First-principles data

Task: estimate the derived from diffusion Monte Carlo on cohesion (with LDA's fixed nodes) and from the RPA on formation and cohesion (on r²SCAN's orbitals) result for (NH$_{4}$)$_{2}$(H$_{3}$PO$_{4}$)(SO$_{4}$) [Pc].
Answer: cohesive-energy deficit in the random-phase approximation (RPA) 0.22 eV per atom